[HSE06] Pd3In (space group Pm-3m, cubic), +1.5% biaxial strain in the (111) plane, other dimensions held: calculated band-gap energy = 0.00 eV